Compound	Symmetry	Functional	Lightness (L*)	CIELAB a* (+ red, − green)	CIE b*	CIELAB chroma C*
rhombohedral Ca3Ni7Sn2	R-3m	r²SCAN	78	2	10	10
Ag8Al3	C2/m	r²SCAN	86	0.00	5	5
orthorhombic Cu4Au	Immm	r²SCAN	85	1	7	7
orthorhombic Ca3Rh	Cmcm	r2SCAN+rVV10	78	1	4	4
tetragonal Hf2Ni2Cu	P4/mbm	r²SCAN	79	0.00	6	6
orthorhombic La4CoInBi	Cmcm	r²SCAN	73	1	5	5
orthorhombic Y2Al2Sn	Cmmm	r²SCAN	80	3	1	4
YIrSi2	Immm	r²SCAN	72	-2	7	7
La3PTe2	Immm	r2SCAN+rVV10	53	-7	-9	11
tetragonal BaMgSn	P4/nmm	r²SCAN	77	0.00	5	5
orthorhombic Hf3Ni2Zn9	Immm	r²SCAN	77	4	4	6
CuNiCoS4	Imma	r²SCAN	74	-3	-1	3
hexagonal TiNbSnN	P-6m2	r²SCAN	75	6	-2	6
orthorhombic Ca3RhSi3	Cmcm	r²SCAN	76	-5	7	8
orthorhombic Sc2GaSi	Amm2	r²SCAN	73	-5	2	5
rhombohedral Fe3Co4	R-3m	r²SCAN	79	3	0.00	3
Ta2CSeS	P3m1	r2SCAN+rVV10	64	5	0.00	5
tetragonal BaZrIr	P4/nmm	r²SCAN	69	-6	-3	7
tetragonal CaPt5P	P4/mmm	r²SCAN	80	1	-1	2
orthorhombic Mg5Rh2Ag	Pbam	r²SCAN	77	2	-1	2
ScNi2Sb2	P4/nmm	r²SCAN	76	-1	6	7
tetragonal SrMgAu2Ga	I-4m2	r²SCAN	88	0.00	14	14
Cu2AuZn5	Fmmm	r²SCAN	88	-1	4	4
tetragonal Fe5Ni2Ir	I4/mmm	r²SCAN	79	0.00	4	4